Calculated properties

r2SCAN with HSE06 band edges gives Y3Ge5 on InGaAs2(110) (remark: this method failed a lab check: a barrier's change between two contacts on one III–V crystal; this method failed a lab check: a barrier's change between two nitrides or other such compounds on Si or Ge) an electron Schottky barrier of 0.04 eV and a hole Schottky barrier of 0.48 eV.

hybrid DFT (HSE06) predicts that Co_Ti at the C54-TiSi2(111)/Si(001) interface (1.12 × 10¹⁴ atoms per square centimeter) (remark: an idealized interface; the same calculation in r2SCAN failed its lab check) has a Schottky barrier height for electrons, φBn of 0.65 eV and a φB,p of 0.50 eV.

r2SCAN+rVV10 with HSE06 band edges gives a K(110) [Im-3m] contact on MoS2(0001) [P6_3/mmc] (remark: this method failed a lab check: a barrier's change between two metals on one substrate) an electron Schottky barrier of 0.398 eV and a hole Schottky barrier of 1.05 eV.

r2SCAN with HSE06 band edges gives the MgAu/InGaAs2(001) interface (remark: this method failed its lab check) an electron Schottky barrier of -0.23 eV and a hole Schottky barrier of 0.75 eV.

r2SCAN+rVV10 with HSE06 band edges predicts that a Ni3Si(100) [Pm-3m] contact on MgO(100) [Fm-3m], fit 2 (remark: this method failed a lab check: a barrier's change between two metals on one substrate) has an electron Schottky barrier of 3.20 eV and a hole Schottky barrier of 3.50 eV.

r2SCAN+rVV10 with HSE06 band edges gives an YPt3(111) [Pm-3m] contact on SrCl2(111) [Fm-3m] (remark: this method failed a lab check: a barrier's change between two metals on one substrate) an electron Schottky barrier of 2.41 eV and a hole Schottky barrier of 4.23 eV.

r2SCAN with HSE06 band edges gives the BaGe/6H-SiC(0001) interface (remark: this method failed its lab check) an electron Schottky barrier of 0.59 eV and a hole Schottky barrier of 2.32 eV.

r2SCAN+rVV10 with HSE06 band edges predicts that P6/mmm NdGa2(10-11) on P-3m1 Cs2PtC2(10-10) (remark: this method failed a lab check: a barrier's change between two metals on one substrate; 4f levels left out) has an electron Schottky barrier of 1.36 eV and a hole Schottky barrier of 0.157 eV.

r2SCAN+rVV10 with HSE06 band edges gives R-3c LaCuO3(01-12) on P42/nmc HfO2(001) (remark: this method failed a lab check: a barrier's change between two metals on one substrate) an electron Schottky barrier of 3.59 eV and a hole Schottky barrier of 2.72 eV.

r2SCAN+rVV10 with HSE06 band edges predicts that graphite/ZrSe2 monolayer (remark: this method failed a lab check: a barrier's change between two contacts, against spectra) has an electron Schottky barrier of 0.224 eV and a hole Schottky barrier of 0.818 eV.

r2SCAN with hybrid band edges gives the interface between a-BLaO3 and 4H-SiC (remark: a learned potential made the glass; this method failed a lab check: barrier for electrons) a conduction band offset (insulator relative to the semiconductor) of 1.475 eV.

r2SCAN+rVV10 with HSE06 band edges gives an Au(111) [Fm-3m] contact on AuI(001) [P4_2/ncm] (remark: this method failed a lab check: a barrier's change between two metals on one substrate) an electron Schottky barrier of 1.45 eV and a hole Schottky barrier of 0.649 eV.

r2SCAN+rVV10 with HSE06 band edges predicts that HfO2(101) (tetragonal zirconia structure) with a Cu(111) overlayer has an electron Schottky barrier of 2.35 eV.

r2SCAN+rVV10 with HSE06 band edges predicts that Cr(110) on MgAl2O4(001) (spinel structure) has an electron Schottky barrier of 2.32 eV.

r2SCAN with HSE06 band edges predicts that Ru on AlAs(001) (remark: this method failed a lab check: a barrier's change between two contacts on one III–V crystal; this method failed a lab check: a barrier's change between two nitrides or other such compounds on Si or Ge) has an electron Schottky barrier of 0.73 eV and a hole Schottky barrier of 1.26 eV.

r2SCAN+rVV10 with HSE06 band edges predicts that a NbRh3(100) [Pm-3m] contact on CaZnF4(001) [I4_1/a] (remark: this method failed a lab check: a barrier's change between two metals on one substrate) has an electron Schottky barrier of 2.85 eV and a hole Schottky barrier of 4.97 eV.

r2SCAN+rVV10 with HSE06 band edges predicts that a TiAl3(101) [I4/mmm] contact on Zn2SiO4(11-20) [R-3] (remark: this method failed a lab check: a barrier's change between two metals on one substrate) has an electron Schottky barrier of 1.40 eV and a hole Schottky barrier of 3.45 eV.

r2SCAN+rVV10 with HSE06 band edges predicts that a NiSi(001) [Pnma] contact on LaOCl(001) [P4/nmm] (remark: this method failed a lab check: a barrier's change between two metals on one substrate) has an electron Schottky barrier of 1.73 eV and a hole Schottky barrier of 3.87 eV.

r2SCAN+rVV10 with HSE06 band edges gives a Ti5Si4(100) [P4_12_12] contact on YPO4(100) [I4_1/amd] (remark: this method failed a lab check: a barrier's change between two metals on one substrate) an electron Schottky barrier of 2.72 eV and a hole Schottky barrier of 5.15 eV.

r2SCAN+rVV10 with HSE06 band edges predicts that a NiAs(10-10) [P6_3/mmc] contact on As2Te3(001) [C2/m] (remark: this method failed a lab check: a barrier's change between two metals on one substrate) has an electron Schottky barrier of 0.315 eV and a hole Schottky barrier of 0.350 eV.

r2SCAN+rVV10 with HSE06 band edges gives TiO2(101) (rutile structure) with a Bi(0001) overlayer an electron Schottky barrier of 0.476 eV.

r2SCAN with HSE06 band edges predicts that the Ir/InAs(110) interface (remark: this method failed a lab check: a barrier's change between two contacts on one III–V crystal; this method failed a lab check: a barrier's change between two nitrides or other such compounds on Si or Ge) has an electron Schottky barrier of -0.568 eV and a hole Schottky barrier of 0.818 eV.

r2SCAN+rVV10 with HSE06 band edges gives a V2AlC(0001) [P6_3/mmc] contact on MoSe2(0001) [P6_3/mmc] (remark: this method failed a lab check: a barrier's change between two metals on one substrate) an electron Schottky barrier of 0.556 eV and a hole Schottky barrier of 0.845 eV.

r2SCAN+rVV10 with HSE06 band edges predicts that a TaNi3(001) [Pmmn] contact on ZnPtF6(01-12) [R-3] (remark: this method failed a lab check: a barrier's change between two metals on one substrate) has an electron Schottky barrier of 1.81 eV and a hole Schottky barrier of 2.45 eV.